Computed values

We ran HSE06 on N on O's site next to interstitial Cu in monoclinic HfO2 [P21/c] (remark: N_O–Cu_i(+5) may not be converged; the host may rearrange around N_O(+3)) and found that its complex binding energy for N_O⁺³ + Cuᵢ⁺² -> (N_O-Cuᵢ)⁺⁵ (energy released on pairing) is -1.01 eV.
When the Ti_Zr–v_Zr center in baddeleyite (ZrO₂) is calculated with HSE06 (remark: the host may rearrange around Ti_Zr–v_Zr(0); Ti_Zr–v_Zr can rearrange into a lower defect; the host may rearrange around v_Zr(0); v_Zr can rearrange into a lower defect), the complex binding energy for Ti_Zr⁰ + v_Zr⁰ -> (Ti_Zr-v_Zr)⁰ (energy released on pairing) is 0.44 eV.
When the B_Be–Li_Be center in wurtzite BeO [#186] is calculated with PBE0, the complex binding energy for B_Be⁺¹ + Li_Be⁰ -> (B_Be-Li_Be)⁺¹ (energy released on pairing) is 0.26 eV, the complex binding energy for B_Be⁺¹ + Li_Be⁻¹ -> (B_Be-Li_Be)⁰ (energy released on pairing) is 0.83 eV and the complex binding energy for B_Be⁻¹ + Li_Be⁻¹ -> (B_Be-Li_Be)⁻² (energy released on pairing) is -0.21 eV.
We ran HSE06 on the v_O–Hᵢ center in low quartz (SiO₂) (remark: v_O–H_i(+3) is lower with its parts further apart; v_O–H_i(+3) may not be converged) and found that its complex binding energy for v_O⁺² + Hᵢ⁺¹ -> (v_O-Hᵢ)⁺³ (energy released on pairing) is -1.66 eV.
When the N_O–N_O center in ZnGaInO₄ [#10] (ordered alloy phase) is calculated with PBE0 (remark: N_O–N_O(+4) can rearrange into a lower defect; N_O–N_O(+4) may not be converged; N_O(+4) may not be converged), the complex binding energy for N_O⁰ + N_O⁺⁴ -> (N_O-N_O)⁺⁴ (energy released on pairing) is 3.25 eV.
We ran r2SCAN on the Al_Ti–Nb_Ti center in rutile TiO₂ [#136] (remark: sensitive to the host's soft mode) and found that its complex binding energy for Al_Ti⁻¹ + Nb_Ti⁺¹ -> (Al_Ti-Nb_Ti)⁰ (energy released on pairing) is 0.02 eV.
When the N_O–N_O center in bixbyite Y₂O₃ is calculated with PBE0, the complex binding energy for N_O⁺¹ + N_O⁺² -> (N_O-N_O)⁺³ (energy released on pairing) is 4.21 eV, the complex binding energy for N_O⁰ + N_O⁺² -> (N_O-N_O)⁺² (energy released on pairing) is 4.05 eV, the complex binding energy for N_O⁰ + N_O⁺¹ -> (N_O-N_O)⁺¹ (energy released on pairing) is 3.07 eV and the complex binding energy for N_O⁻¹ + N_O⁻¹ -> (N_O-N_O)⁻² (energy released on pairing) is -0.29 eV.
We ran HSE06 on the In_Ga–Liᵢ center in wurtzite GaN [#186] and found that its complex binding energy for Fermi level at the valence band maximum (energy released on pairing) is 0.07 eV, its complex binding energy for Fermi level in the middle of the gap (energy released on pairing) is 0.07 eV, its complex binding energy for Fermi level at the conduction band minimum (energy released on pairing) is 0.07 eV and its complex binding energy for neutral pair from neutral constituents (energy released on pairing) is 0.07 eV.
When the As_Ga–C_As center in zinc-blende GaAs is calculated with HSE06, the complex binding energy for Fermi level at the valence band maximum (energy released on pairing) is 0.52 eV, the complex binding energy for Fermi level in the middle of the gap (energy released on pairing) is 0.33 eV, the complex binding energy for Fermi level at the conduction band minimum (energy released on pairing) is 0.06 eV and the complex binding energy for neutral pair from neutral constituents (energy released on pairing) is 1.11 eV.
We ran HSE06 on the O_P–Te_P center in zinc-blende GaP [#216] (remark: the host may rearrange around O_P–Te_P(0)) and found that its complex binding energy for O_P⁻¹ + Te_P⁺¹ -> (O_P-Te_P)⁰ (energy released on pairing) is 1.03 eV.
When the Zn_In–Zn_In center in c-In₂O₃ is calculated with HSE06 (remark: the host may rearrange around Zn_In–Zn_In(+2); the host may rearrange around Zn_In(+1)), the complex binding energy for Zn_In⁺¹ + Zn_In⁺¹ -> (Zn_In-Zn_In)⁺² (energy released on pairing) is 1.02 eV.
When the C_S–W_Mo center in molybdenite (MoS₂) [#194] is calculated with r2SCAN, the complex binding energy for C_S⁰ + W_Mo⁰ -> (C_S-W_Mo)⁰ (energy released on pairing) is 0.03 eV and the complex binding energy for C_S⁻¹ + W_Mo⁰ -> (C_S-W_Mo)⁻¹ (energy released on pairing) is 0.02 eV.
When N on O's site next to a vacancy of O in Si2N2O [Cmc21] is calculated with HSE06, the complex binding energy for N_O⁰ + v_O⁺² -> (N_O-v_O)⁺² (energy released on pairing) is 0.06 eV, the complex binding energy for N_O⁰ + v_O⁺¹ -> (N_O-v_O)⁺¹ (energy released on pairing) is 0.89 eV, the complex binding energy for N_O⁰ + v_O⁰ -> (N_O-v_O)⁰ (energy released on pairing) is 0.01 eV, the complex binding energy for N_O⁻¹ + v_O⁰ -> (N_O-v_O)⁻¹ (energy released on pairing) is 0.04 eV and the complex binding energy for N_O⁻¹ + v_O⁻¹ -> (N_O-v_O)⁻² (energy released on pairing) is -0.46 eV.
We ran r2SCAN on the Hf_Si–v_N center in beta-Si₃N₄ [#176] and found that its complex binding energy for Hf_Si⁰ + v_N⁺³ -> (Hf_Si-v_N)⁺³ (energy released on pairing) is 1.06 eV, its complex binding energy for Hf_Si⁰ + v_N⁺¹ -> (Hf_Si-v_N)⁺¹ (energy released on pairing) is 1.55 eV, its complex binding energy for Hf_Si⁰ + v_N⁰ -> (Hf_Si-v_N)⁰ (energy released on pairing) is 2.23 eV, its complex binding energy for Hf_Si⁰ + v_N⁻¹ -> (Hf_Si-v_N)⁻¹ (energy released on pairing) is 2.29 eV, its complex binding energy for Hf_Si⁻¹ + v_N⁻¹ -> (Hf_Si-v_N)⁻² (energy released on pairing) is 2.19 eV and its complex binding energy for Hf_Si⁻¹ + v_N⁻² -> (Hf_Si-v_N)⁻³ (energy released on pairing) is 1.69 eV.
When the Si_Hf–Ti_Hf center in HfSiO₄ [#141] is calculated with HSE06 (remark: Si_Hf–Ti_Hf(-4) may not be converged), the complex binding energy for Fermi level at the conduction band minimum (energy released on pairing) is -0.54 eV.
We ran r2SCAN on the v_La–v_O center in hexagonal La₂O₃ (remark: the host may rearrange around v_La–v_O(+1); the host may rearrange around v_La(-1)) and found that its complex binding energy for v_La⁻¹ + v_O⁺² -> (v_La-v_O)⁺¹ (energy released on pairing) is 1.16 eV.
When the C_N–Ge_Al center in wurtzite AlN is calculated with HSE06, the complex binding energy for Fermi level in the middle of the gap (energy released on pairing) is 1.44 eV, the complex binding energy for Fermi level at the conduction band minimum (energy released on pairing) is 0.16 eV and the complex binding energy for neutral pair from neutral constituents (energy released on pairing) is 5.00 eV.
We ran HSE06 on the Cl_O–Ge_Al center in sapphire (Al₂O₃) and found that its complex binding energy for Cl_O⁺¹ + Ge_Al⁺¹ -> (Cl_O-Ge_Al)⁺² (energy released on pairing) is -0.59 eV, its complex binding energy for Cl_O⁺¹ + Ge_Al⁻¹ -> (Cl_O-Ge_Al)⁰ (energy released on pairing) is 1.19 eV and its complex binding energy for Cl_O⁺¹ + Ge_Al⁻² -> (Cl_O-Ge_Al)⁻¹ (energy released on pairing) is 1.99 eV.
When the C_N–C_N center in hexagonal BN is calculated with HSE06, the complex binding energy for C_N⁰ + C_N⁺¹ -> (C_N-C_N)⁺¹ (energy released on pairing) is 0.11 eV, the complex binding energy for C_N⁰ + C_N⁰ -> (C_N-C_N)⁰ (energy released on pairing) is -0.15 eV, the complex binding energy for C_N⁻¹ + C_N⁰ -> (C_N-C_N)⁻¹ (energy released on pairing) is 0.16 eV and the complex binding energy for C_N⁻¹ + C_N⁻¹ -> (C_N-C_N)⁻² (energy released on pairing) is -1.23 eV.
When the W_Hf–v_Hf center in ZrHfO₄ [#7] (ordered alloy phase) is calculated with PBE0 (remark: W_Hf–v_Hf(-5) may not be converged; W_Hf–v_Hf can rearrange into a lower defect; v_Hf can rearrange into a lower defect; a level of W_Hf–v_Hf may be missing), the complex binding energy for W_Hf⁻¹ + v_Hf⁻⁴ -> (W_Hf-v_Hf)⁻⁵ (energy released on pairing) is -0.35 eV.
We ran HSE06 on Ga on Sn's site next to Zn on Sn's site in rutile SnO2 [P42/mnm] and found that its complex binding energy for Fermi level at the conduction band minimum (energy released on pairing) is -0.72 eV.
We ran HSE06 on the Ca_Ga–v_Ga center in beta-Ga₂O₃ [#12] (remark: Ca_Ga–v_Ga can rearrange into a lower defect; the host may rearrange around v_Ga(-2); v_Ga can rearrange into a lower defect) and found that its complex binding energy for Fermi level in the middle of the gap (energy released on pairing) is 0.55 eV.
We ran r2SCAN on the In_Si–P_Si center in diamond cubic Si [#227] and found that its complex binding energy for In_Si⁻¹ + P_Si⁺¹ -> (In_Si-P_Si)⁰ (energy released on pairing) is 0.86 eV.
We ran r2SCAN on the Cl_O–Cl_O center in wurtzite ZnO [#186] and found that its complex binding energy for Cl_O⁺¹ + Cl_O⁺¹ -> (Cl_O-Cl_O)⁺² (energy released on pairing) is -0.47 eV.
We ran HSE06 on the Ga_Ge–P_Ge center in diamond-cubic Ge [#227] and found that its complex binding energy for Fermi level at the valence band maximum (energy released on pairing) is 0.57 eV, its complex binding energy for Fermi level in the middle of the gap (energy released on pairing) is 0.57 eV, its complex binding energy for Fermi level at the conduction band minimum (energy released on pairing) is 0.57 eV and its complex binding energy for neutral pair from neutral constituents (energy released on pairing) is 1.31 eV.
We ran HSE06 on the In_Cd–v_Cd center in sphalerite-type CdTe and found that its complex binding energy for In_Cd⁺¹ + v_Cd⁰ -> (In_Cd-v_Cd)⁺¹ (energy released on pairing) is 0.21 eV and its complex binding energy for In_Cd⁺¹ + v_Cd⁻² -> (In_Cd-v_Cd)⁻¹ (energy released on pairing) is 0.65 eV.
We ran HSE06 on the v_Ge–Hᵢ center in alpha-quartz GeO₂ (remark: v_Ge–H_i(-3) may not be converged; v_Ge–H_i can rearrange into a lower defect; v_Ge(-4) may not be converged; v_Ge can rearrange into a lower defect; the host may rearrange around H_i(-1)) and found that its complex binding energy for Fermi level at the conduction band minimum (energy released on pairing) is 2.76 eV.
We ran HSE06 on the v_As–v_In center in CuAu-I ordered GaInAs₂ (ordered alloy phase) (remark: v_In can rearrange into a lower defect) and found that its complex binding energy for v_As⁺¹ + v_In⁰ -> (v_As-v_In)⁺¹ (energy released on pairing) is 1.66 eV and its complex binding energy for v_As⁺¹ + v_In⁻¹ -> (v_As-v_In)⁰ (energy released on pairing) is 1.63 eV.
When the N_C–P_Si center in 4H-SiC [#186] is calculated with HSE06, the complex binding energy for N_C⁺¹ + P_Si⁺¹ -> (N_C-P_Si)⁺² (energy released on pairing) is -1.11 eV and the complex binding energy for N_C⁺¹ + P_Si⁺¹ + 2 e⁻ -> (N_C-P_Si)⁰ (energy released on pairing) is 1.12 eV.
We ran HSE06 on N on Se's site next to a vacancy of Zn in zinc-blende ZnSe [F-43m] (remark: N_Se–v_Zn can rearrange into a lower defect) and found that its complex binding energy for N_Se⁻¹ + v_Zn⁻¹ -> (N_Se-v_Zn)⁻² (energy released on pairing) is 0.10 eV and its complex binding energy for N_Se⁻¹ + v_Zn⁻² -> (N_Se-v_Zn)⁻³ (energy released on pairing) is -1.61 eV.
When the Ga_Sn–Ga_Sn center in alpha-SnO is calculated with r2SCAN, the complex binding energy for Ga_Sn⁻¹ + Ga_Sn⁻¹ -> (Ga_Sn-Ga_Sn)⁻² (energy released on pairing) is -0.19 eV.